DFT results

Hg$_{3}$BeS$_{2}$Se$_{2}$ [Cmm2] / DFT-r2SCAN / cell volume V (16 atoms): 388.0 Å³